DFT results

| compound | space group | system | functional | result |
|---|---|---|---|---|
| NaNCO | R3m | +0.75% biaxial strain in the (0001) plane | GGA-PBEsol | lowest ω$_{opt}$(Γ) (< 0 if imaginary) 116.5 cm^-1 |
| Co$_3$Si | Fm$\bar{3}$m | - | r²SCAN | D$_{calc}$ 7.99 g/cm^3; energy of cohesion 4.95 eV/atom; Fermi-level density of states 0.703 per eV per atom |